DFT results

[DFT-HSE06] Cu2ZnGeTe3S (Cm): unit-cell volume (Z = 2) = 401.8 Å³, volume per atom = 25.11 Å³
[DFT-PBEsol] gamma-Si₂GeN₄: unit cell volume = 497.1 Å³, number of atoms in the cell = 56
[PET-OMat-S (machine-learned potential)] CuCo (#12): unit cell volume (8 atoms) = 90.84 Å³
[r2SCAN+rVV10] Eu₂GeSe₄ (#4): unit cell volume = 381.1 Å³, number of atoms in the cell = 14
[SevenNet-l3i5 (machine-learned potential)] Sn₂Pt₂Rh (#164): conventional cell volume = 98.38 Å³, number of formula units Z = 1
[DFT-r2SCAN] Sc2ZrIn (Pmmm): conventional cell volume (4 atoms) = 92.47 Å³
[HSEsol] ordered In₀.₇₅Ga₀.₂₅P₀.₂₅Sb₀.₇₅ (#6): cell volume (8 atoms) = 240.8 Å³
[DFT-PBE] Li₂CO₃ (#15): volume of the conventional unit cell = 217.0 Å³, number of atoms in the cell = 24, volume per atom = 9.042 Å³
[DFT-r2SCAN] FeCr3S6 (P31m): unit-cell volume (10 atoms) = 184.0 Å³
[r2SCAN+SOC] Ru₂W₃Ta (#35): volume of the unit cell = 186.2 Å³, number of formula units Z = 2
[DFT-r2SCAN] GaScBi₂O₆ (#146): volume of the unit cell (hexagonal axes, Z = 3) = 388.2 Å³
[DFT-HSE06] Li₈SiO₆ (#185): volume of the unit cell = 265.8 Å³, number of formula units Z = 2
[DFT-r2SCAN] SnCa₂O₄ (#139): cell volume V = 192.9 Å³, number of formula units Z = 2, volume per atom = 13.78 Å³
[PET-MAD-S 1.6 (machine-learned potential)] ordered Sc₀.₂₅Al₀.₇₅N (#25): unit cell volume = 90.99 Å³, number of atoms in the cell = 8
[PBEsol+D3] CdI2-type MgBr2 (P-3m1): volume of the conventional unit cell = 77.44 Å³, number of formula units Z = 1, volume per atom = 25.81 Å³
[PET-OMAD-S (machine-learned potential)] Ca2SeTe (R-3m): cell volume (hexagonal axes) = 337.2 Å³, number of formula units Z = 3